First-principles data

* Ta9VO25 in I-4, N on O's site, site 8g at 0.06 0.43 0.49: r2SCAN with HSE06 band edges (remark: further charges may be stable) zero phonon line (electron capture at charge 0) 2.30 eV, relaxation energy (electron capture at charge 0) 1.13 eV, mean phonon energy (electron capture at charge 0) 73 meV, lower bound on the Huang Rhys factor (electron capture at charge 0) 15.4, classical barrier to nonradiative capture (electron capture at charge 0) 0.30 eV, emission peak if radiative (electron capture at charge 0) 1.16 eV
* Cs2Ac2ZrSe6 in C2/m, hafnium substituting for actinium: r2SCAN+rVV10 with HSE06 band edges (remark: further charges may be stable) zero phonon line (hole capture at charge 0) 2.32 eV, relaxation energy (hole capture at charge 0) 0.29 eV, mean phonon energy (hole capture at charge 0) 20 meV, lower bound on the Huang Rhys factor (hole capture at charge 0) 14.2, classical barrier to nonradiative capture (hole capture at charge 0) 3.54 eV, emission peak if radiative (hole capture at charge 0) 2.03 eV
* tin disulfide (SnS2) in Fd-3m, cobalt substituting for tin: r2SCAN with HSE06 band edges (remark: further charges may be stable) zero phonon line (electron capture at charge 0) 1.22 eV, relaxation energy (electron capture at charge 0) 0.24 eV, mean phonon energy (electron capture at charge 0) 30 meV, lower bound on the Huang Rhys factor (electron capture at charge 0) 8.3, classical barrier to nonradiative capture (electron capture at charge 0) 0.97 eV, emission peak if radiative (electron capture at charge 0) 0.97 eV
* SrZr(PO4)2 in P-1, La on Sr's site: r2SCAN with HSE06 band edges (remark: further charges may be stable) zero phonon line (hole capture at charge 0) 4.71 eV, relaxation energy (hole capture at charge 0) 1.05 eV, mean phonon energy (hole capture at charge 0) 85 meV, lower bound on the Huang Rhys factor (hole capture at charge 0) 12.4, classical barrier to nonradiative capture (hole capture at charge 0) 3.20 eV, emission peak if radiative (hole capture at charge 0) 3.66 eV
* sinoite (disilicon dinitride oxide), iron substituting for silicon: HSE06 zero phonon line (hole capture at charge -2) 4.63 eV, relaxation energy (hole capture at charge -2) 0.80 eV, mean phonon energy (hole capture at charge -2) 106 meV, lower bound on the Huang Rhys factor (hole capture at charge -2) 7.5, classical barrier to nonradiative capture (hole capture at charge -2) 4.57 eV, emission peak if radiative (hole capture at charge -2) 3.83 eV
* NaLi3SiO4 in I41/a, nitrogen substituting for oxygen, Wyckoff position 16f (0.05, 0.42, 0.7): r2SCAN with HSE06 band edges zero phonon line (electron capture at charge 0) 3.31 eV, relaxation energy (electron capture at charge 0) 1.31 eV, mean phonon energy (electron capture at charge 0) 80 meV, lower bound on the Huang Rhys factor (electron capture at charge 0) 16.4, classical barrier to nonradiative capture (electron capture at charge 0) 0.77 eV, emission peak if radiative (electron capture at charge 0) 2.00 eV
* Ba4La3F17 in P1, oxygen substituting for fluorine, Wyckoff position 1a (0.06, 0.29, 0.96): r2SCAN with HSE06 band edges zero phonon line (electron capture at charge 0) 5.22 eV, relaxation energy (electron capture at charge 0) 2.03 eV, mean phonon energy (electron capture at charge 0) 33 meV, lower bound on the Huang Rhys factor (electron capture at charge 0) 61.3, emission peak if radiative (electron capture at charge 0) 3.20 eV
* BeGeN2 in Pna21, nitrogen monovacancy, Wyckoff position 4a (0.07, 0.12, 0.37): r2SCAN with HSE06 band edges (remark: further charges may be stable) zero phonon line (hole capture at charge 0) 3.14 eV, relaxation energy (hole capture at charge 0) 0.69 eV, mean phonon energy (hole capture at charge 0) 70 meV, lower bound on the Huang Rhys factor (hole capture at charge 0) 9.8, classical barrier to nonradiative capture (hole capture at charge 0) 2.18 eV, emission peak if radiative (hole capture at charge 0) 2.45 eV
* Cd4Te2SeS in I-42m, S vacancy: r2SCAN+rVV10 with HSE06 band edges (remark: further charges may be stable) zero phonon line (electron capture at charge +1) 1.01 eV, mean phonon energy (electron capture at charge +1) 11 meV, classical barrier to nonradiative capture (electron capture at charge +1) 0.04 eV
* SrCaMgSbAs in Cmc21, antimony monovacancy: r2SCAN+rVV10 with HSE06 band edges zero phonon line (electron capture at charge +2) 1.11 eV, relaxation energy (electron capture at charge +2) 0.32 eV, mean phonon energy (electron capture at charge +2) 22 meV, lower bound on the Huang Rhys factor (electron capture at charge +2) 14.3, classical barrier to nonradiative capture (electron capture at charge +2) 0.49 eV, emission peak if radiative (electron capture at charge +2) 0.79 eV
* thulium oxyiodide (TmOI) in P4/nmm, oxygen monovacancy: r2SCAN+rVV10 with HSE06 band edges (remark: further charges may be stable) zero phonon line (hole capture at charge 0) 2.46 eV, relaxation energy (hole capture at charge 0) 0.63 eV, mean phonon energy (hole capture at charge 0) 38 meV, lower bound on the Huang Rhys factor (hole capture at charge 0) 16.3, classical barrier to nonradiative capture (hole capture at charge 0) 1.33 eV, emission peak if radiative (hole capture at charge 0) 1.83 eV
* CaZrV2O8 in I-4m2, aluminum substituting for zirconium: r2SCAN with HSE06 band edges zero phonon line (electron capture at charge 0) 2.94 eV, relaxation energy (electron capture at charge 0) 1.16 eV, mean phonon energy (electron capture at charge 0) 62 meV, classical barrier to nonradiative capture (electron capture at charge 0) 0.68 eV, emission peak if radiative (electron capture at charge 0) 1.78 eV, emission width at 300 K (electron capture at charge 0) 0.69 eV
* BaSi7N10 in Pc, O on N's site, site 2a at 0.22 0.16 0.34: r2SCAN with HSE06 band edges zero phonon line (hole capture at charge -1) 4.15 eV, relaxation energy (hole capture at charge -1) 1.65 eV, mean phonon energy (hole capture at charge -1) 61 meV, lower bound on the Huang Rhys factor (hole capture at charge -1) 27.1, classical barrier to nonradiative capture (hole capture at charge -1) 0.95 eV, emission peak if radiative (hole capture at charge -1) 2.50 eV
* Si5O(PO4)6 in R-3, O vacancy, site 18f at 0.06 0.21 0.96: r2SCAN with HSE06 band edges (remark: further charges may be stable) zero phonon line (electron capture at charge +2) 5.06 eV, relaxation energy (electron capture at charge +2) 4.27 eV, mean phonon energy (electron capture at charge +2) 19 meV, lower bound on the Huang Rhys factor (electron capture at charge +2) 225.2, classical barrier to nonradiative capture (electron capture at charge +2) 0.04 eV
* tetragonal Sr2CaWO6, oxygen monovacancy, atomic position 4e: 0, 0, 0.27: r2SCAN with HSE06 band edges (remark: further charges may be stable; The perfect crystal gains by a distortion that a defect or a carrier set off in another calculation, so it is probably unstable at 0 K, and these numbers are for the undistorted form) zero phonon line (hole capture at charge +1) 3.50 eV, relaxation energy (hole capture at charge +1) 0.92 eV, mean phonon energy (hole capture at charge +1) 82 meV, lower bound on the Huang Rhys factor (hole capture at charge +1) 11.3, classical barrier to nonradiative capture (hole capture at charge +1) 1.81 eV, emission peak if radiative (hole capture at charge +1) 2.58 eV
* Cu2MgSiTe3S in Cm, cobalt substituting for magnesium: r2SCAN+rVV10 with HSE06 band edges zero phonon line (hole capture at charge -1) 0.99 eV, relaxation energy (hole capture at charge -1) 0.15 eV, mean phonon energy (hole capture at charge -1) 27 meV, lower bound on the Huang Rhys factor (hole capture at charge -1) 5.3, classical barrier to nonradiative capture (hole capture at charge -1) 1.23 eV, emission peak if radiative (hole capture at charge -1) 0.85 eV